* SrCaF2 in R-3m: DFT-PBEsol volume of the unit cell (hexagonal axes) 270.0 Å³, number of atoms in the cell 12, volume per atom 22.50 Å³
* LuMoO4Cl in P-1: DFT-r2SCAN unit cell volume (14 atoms) 234.1 Å³, volume per atom 16.72 Å³
* AgRh2Ir3Sb4Te2Se6 in P-3: DFT (LDA) unit-cell volume (Z = 2) 724.0 Å³, volume per atom 20.11 Å³
* V2Co3 in I4/mmm: DFT (LDA) unit cell volume (Z = 2) 107.4 Å³
* rock-salt RbH in Fm-3m: DFT-r2SCAN cell volume V 216.4 Å³, number of atoms in the cell 8
* LiZn2BO4 in Pc: DFT-r2SCAN unit cell volume (16 atoms) 149.4 Å³, volume per atom 9.340 Å³
* Sc3GaN in Pm-3m: DFT-PBEsol unit cell volume (Z = 1) 81.49 Å³
* Na3Sc3MoO8 in C2/m: r²SCAN+U unit cell volume 373.2 Å³, number of formula units Z 2
* Pt2InAl in Pmmm: DFT-r2SCAN unit cell volume 64.40 Å³, number of formula units Z 1, volume per atom 16.10 Å³
* Ga4AlNSb4 in R3m: DFT-PBEsol unit-cell volume (hexagonal axes, Z = 3) 757.7 Å³
* GeSb2Te4 in I-4m2: MACE-MPA-0 (machine-learned potential) conventional cell volume 449.2 Å³, number of formula units Z 2, volume per atom 32.09 Å³
* Sc3Sb2Te in P-3m1: DFT (LDA) unit cell volume (6 atoms) 142.9 Å³, volume per atom 23.82 Å³
* thortveitite-type Lu2Si2O7: r²SCAN+rVV10 unit cell volume (22 atoms) 275.4 Å³
* ramsdellite-type TiO2: MACE-MPA-0+D3(BJ) (machine-learned potential) cell volume V 134.9 Å³, number of atoms in the cell 12
* PtSn3S8 in P-3m1: optB88-vdW unit cell volume 267.0 Å³, number of atoms in the cell 12
* Tl4HgCl4 in I4/m: r²SCAN+rVV10 cell volume V 623.2 Å³, number of formula units Z 2
* CaSe·2H2O in P4mm: r²SCAN+rVV10 unit cell volume (8 atoms) 87.92 Å³
* NdScSi in I4/mmm: r²SCAN+rVV10 unit cell volume 291.1 Å³, number of atoms in the cell 12, volume per atom 24.26 Å³
* PrCrNbO6 in C2: PBE+U conventional cell volume 470.9 Å³, number of formula units Z 4
* Ba2IrNbO6 in Fm-3m: r²SCAN+rVV10 volume of the conventional unit cell (40 atoms) 529.2 Å³
* Nb in Fm-3m: DFT-PBE cell volume V (4 atoms) 74.92 Å³
* rock-salt LuBi in Fm-3m: r²SCAN+rVV10 volume of the unit cell (8 atoms) 234.6 Å³, volume per atom 29.33 Å³
* CoV2 in Fm-3m: DFT-PBE cell volume V (12 atoms) 171.1 Å³
* C6H18N2O10Te2V2 in P21/c: r²SCAN+U+rVV10 cell volume V (Z = 2) 740.8 Å³